Computed values

compound  symmetry  case  experiment  theory  remark  result
NbRuAs  F-43m  -  -  r²SCAN  -  total (electronic + ionic) dielectric constant 33.9
metacinnabar (HgS)  -  -  linear thermal expansion coefficient 7.7 10⁻⁶/K (zincblende, 300 K)  GGA-PBEsol  doubtful  mean linear expansion coefficient α at room temperature 2.818 ppm/°C; average Grüneisen parameter at room temperature 0.334
Sr2HgUO6  R-3m, No. 166  temperature: 300  -  Boltzmann equation in PET-OMat, on a structure that the potential relaxed and DFT didn't  -  average lattice thermal conductivity at room temperature from the Boltzmann transport equation with a machine-learned potential 4.21 W/mK; average lattice thermal conductivity without isotope scattering at room temperature from the Boltzmann transport equation with a machine-learned interatomic potential 4.22 W/mK; average phonon linewidth as a percentage of frequency at room temperature from a BTE calculation with a machine learning potential (MLP) 2.8 %; relative coherence contribution to the lattice thermal conductivity at room temperature (BTE, machine-learned potential) 6 %; relative contribution of four-phonon processes to the scattering of heat-carrying modes at room temperature, from the Boltzmann transport equation with a machine-learned potential 5 %; phonon mean free path at which the normalized cumulative κL reaches 0.5 (BTE with an MLFF, T = 300 K) 28.9 nm
AlCr3O6  C2, No. 5  -  -  r2SCAN+U  -  volume per atom 9.4 Å³/atom